Simulation summary

| Formula | Symmetry | Case | Functional | Remark | Result | experimental value |
|---|---|---|---|---|---|---|
| LaNiI | P-3m1, No. 164 | - | r2SCAN+rVV10 | - | D_calc 6.12 g/cm³; energy above the convex hull of competing phases 31 meV atom⁻¹; atomisation energy per atom 4.49 eV atom⁻¹ | - |
| beryllium difluoride (BeF2) | I-4, No. 82 | - | r2SCAN | - | D_calc 1.41 g/cm³; energy above the convex hull of competing phases 56 meV atom⁻¹; atomisation energy per atom 5.30 eV atom⁻¹ | BeF2 (amorphous): density 1.986 g/cm³ (298 K); BeF2 (phase not stated): cohesive energy 5.187 eV per atom |
| Tl4WO5 | P-1, No. 2 | - | HSE06 | - | atomic volume 20.0 A^3/atom | - |
| LuPt2Au | P4/mmm, No. 123 | - | r2SCAN | - | E_f -1.01 eV atom⁻¹ | - |
| CsWIF6 | R3m, No. 160 | - | HSE06 | - | calculated E_gap 2.77 eV | - |
| RbIn4 | I4/mmm, No. 139 | - | r2SCAN | - | atomic volume 31.0 A^3/atom | - |
| YCrO4 | I41/amd | - | PBE | - | largest atomic magnetic moment 0.74 Bohr magnetons; saturation magnetic polarisation J_s 0.14 T; abs(P(E_F)) 100 %; energy of the lowest non-ferromagnetic order relative to the ferromagnetic state 13 meV per magnetic atom | - |
| SrNi2GeSi | I4mm, No. 107 | - | PBEsol | - | atomic volume 16.7 A^3/atom | - |
| DyI3 | Cmcm | - | rev-vdW-DF2 | 4f moments left out | magnetization M 0.00 μ_B/atom | - |
| dihafnium silicide (Hf2Si) | I4/mcm, No. 140 | - | PET-OMAD, quasi-harmonic to first order (on a structure that the potential relaxed and DFT didn't) | - | direction-averaged linear CTE at room temperature (MLIP) 10.1 10⁻⁶/K; Grüneisen γ (300 K, ML potential) 1.77; axial thermal expansivity along a at room temperature using a machine-learned force field 6.0 10⁻⁶/K; linear thermal expansivity parallel to b at room temperature (machine-learned force field) 6.0 10⁻⁶/K; α_c (300 K, MLIP) 18.2 10⁻⁶/K | - |
| Mg2PdGa | P63/mmc, No. 194 | wavelength: 633, thickness: 10 | PBEsol, for the best-conducting or the mean polarisation | - | lowest plasmon energy for the most conductive or the average polarisation 13.56 eV | - |
| ZrTi2N3 | P-3m1, No. 164 | - | PBEsol | - | DOS within ~0.2 eV of E_F 0.354 states/eV per atom; free-carrier plasma energy averaged over all directions 7.088 eV; intraband plasma frequency ω_p (E ∥ ab) 6.909 eV; unscreened plasma frequency along c 7.434 eV; directionally averaged resistivity–mean free path product 7.425 10⁻¹⁶ Ω m²; in-plane ρλ product 7.660 10⁻¹⁶ Ω m² | - |
| In2AlN3 | Imm2 | - | HSE06@PBE | - | calculated E_gap 1.56 eV | - |
| C2HN3 | Cc | - | r2SCAN | - | atomic volume 5.6 A^3/atom | - |
| CeRu6B4 | P-6, No. 174 | - | r2SCAN | - | D_calc 9.69 g/cm³; energy above the convex hull of competing phases 240 meV atom⁻¹; atomisation energy per atom 6.27 eV atom⁻¹; density of states at the Fermi energy 0.84 per eV per atom | - |
| Ruddlesden-Popper SrGd2Al2O7 | - | - | PBE | - | D_calc 6.79 g/cm³; energy above the convex hull of competing phases 29 meV atom⁻¹; atomisation energy per atom 6.33 eV atom⁻¹ | - |